- In$_2$AlSb$_3$ (Cmcm, #63): GGA-PBEsol unit cell volume (Z = 4) 611.1 Å³
- MgZn$_4$STe$_4$ (I$\bar{4}$, #82): GGA-PBEsol unit cell volume 536.8 Å³, number of formula units Z 2
- Cs3KS2 (P-4m2): r²SCAN unit cell volume (6 atoms) 257.1 Å³
- MgHfCoGa (F$\bar{4}$3m, #216): SevenNet-l3i5 (machine-learned potential) unit cell volume (16 atoms) 259.0 Å³, volume per atom 16.18 Å³
- InGa$_3$NSb$_3$ (P3m1, #156): GAM unit cell volume 228.3 Å³, number of atoms in the cell 8, volume per atom 28.54 Å³
- CsRbHgGeSe4 (I222): r²SCAN+D3(BJ)-ATM unit cell volume 496.2 Å³, number of formula units Z 2
- Sc$_2$Ge$_2$Te$_5$ (P$\bar{3}$m1, #164): LDA unit cell volume (9 atoms) 244.2 Å³
- La$_2$MgMnSe$_5$ (Cmc2$_1$, #36): r²SCAN unit cell volume 892.4 Å³, number of formula units Z 4
- LuV$_2$ (P6/mmm, #191): HSE unit cell volume (Z = 1) 53.02 Å³
- TaCuZn$_2$ (P4mm, #99): r²SCAN+D3(BJ) unit cell volume (4 atoms) 55.69 Å³
- PtGaGe (F$\bar{4}$3m, #216): r²SCAN unit cell volume (12 atoms) 212.5 Å³
- BaB$_2$Se$_6$ (Cmce, #64): r²SCAN+rVV10 unit cell volume (Z = 4) 895.0 Å³
- NdCuOTe (P4/nmm, #129): GGA-PBE unit cell volume 161.3 Å³, number of atoms in the cell 8, volume per atom 20.16 Å³
- NaAlSe$_2$ (I$\bar{4}$2d, #122): HSE unit cell volume 422.5 Å³, number of formula units Z 4
- Li8CrO6 (P63cm): r²SCAN unit cell volume (Z = 2) 277.5 Å³
- LiMgTlO3 (Imm2): r²SCAN unit cell volume 133.4 Å³, number of formula units Z 2, volume per atom 11.12 Å³